{"compound": "CaLa₄As₅", "space_group": "Immm", "method": "r2SCAN+rVV10", "bare plasma frequency ωpl [eV]": 2.27, "Fermi velocity vF (rms) [×10⁵ m/s]": 2.92, "interconnect figure of merit ρλ [×10⁻¹⁶ Ω m²]": 30.8, "lowest Drude plasma frequency [eV]": 1.80, "maximum plasma energy ħω_p [eV]": 2.64, "figure of merit ρλ along the optimal transport axis [×10⁻¹⁶ Ω m²]": 23.0}